First-principles data

[r2SCAN] TlSbO3 (space group R-3), temperature: 300, carriers: holes, doping: 19: mobility of holes at 300 K by AMSET along the second-best axis = 7 cm²/(V s), share of polar phonons in the pure crystal's scattering of holes at 300 K = 97 %, rate at which polar phonons scatter holes in the pure crystal at 300 K = 198.6 per ps, mobility with 10¹⁹ holes per cm³ at 300 K by AMSET = 13 cm²/(V s), conductivity with 10¹⁹ holes per cm³ at 300 K by AMSET = 21 S/cm, peak power factor with holes at 300 K by AMSET along the best axis = 5.0 μW/(cm K²)